Compound; Space group; Theory; Remark; Result
Ba3Si2P4; C2/c; HSE06 + spin-orbit coupling; -; "intrinsic Seebeck coefficient at 600 K -586 μV K⁻¹; intrinsic Seebeck coefficient at 900 K -459 μV K⁻¹"
KC6O3NH2Cl2; P-1; r2SCAN + spin-orbit coupling; -; "Seebeck coefficient S of the undoped material in its most conductive direction at 900 K 854 μV K⁻¹; undoped Seebeck coefficient along the second-best conducting direction at 900 K 731 μV K⁻¹; Seebeck coefficient S of the undoped material at 900 K along the principal axis of lowest conductivity -639 μV K⁻¹"
SrH2; P63/mmc; r2SCAN + spin-orbit coupling; -; "S_a (undoped, 900 K) 349 μV K⁻¹; undoped thermopower at 900 K with ∇T along c -903 μV K⁻¹"
Ag2W2O7; P-1; r2SCAN + spin-orbit coupling; -; intrinsic Seebeck coefficient at 900 K -692 μV K⁻¹
Cd2P3I; C2/c; HSE06 + spin-orbit coupling; -; "Seebeck coefficient S of the undoped material in its most conductive direction at 900 K -568 μV K⁻¹; undoped Seebeck coefficient along the second-best conducting direction at 900 K -426 μV K⁻¹; Seebeck coefficient S of the undoped material at 900 K along the principal axis of lowest conductivity -722 μV K⁻¹"
SrAu2SnSe4; I222; HSE06 + spin-orbit coupling; -; "S_a (undoped, 600 K) -775 μV K⁻¹; S_a (undoped, 900 K) -406 μV K⁻¹; Seebeck coefficient along b at zero doping and T = 900 K 142 μV K⁻¹; undoped thermopower at 600 K with ∇T along c 487 μV K⁻¹; undoped thermopower at 900 K with ∇T along c 446 μV K⁻¹"
alpha-ZrNI; -; r2SCAN + spin-orbit coupling; -; "S_a (undoped, 900 K) 107 μV K⁻¹; Seebeck coefficient along b at zero doping and T = 900 K -581 μV K⁻¹; undoped thermopower at 900 K with ∇T along c 1054 μV K⁻¹"
Ta2NiSe5; Cmcm; r2SCAN + spin-orbit coupling; The undoped crystal's own electrons and holes change the coefficient by 10 μV/K or more up to 10²⁰ per cm³ at 300 K, up to 10²¹ at 600 K and up to 10²¹ at 900 K, and the second set's often at heavier doping and lower temperature too. Those values, of which some even have their sign reversed, hang on the overlap, and on giving electrons and holes the same relaxation time. r2SCAN can close a real gap; "S_a (undoped, 600 K) -24 μV K⁻¹; S_a (undoped, 900 K) -38 μV K⁻¹; Seebeck coefficient along b at zero doping and T = 300 K -38 μV K⁻¹; Seebeck coefficient along b at zero doping and T = 600 K -51 μV K⁻¹; Seebeck coefficient along b at zero doping and T = 900 K -27 μV K⁻¹"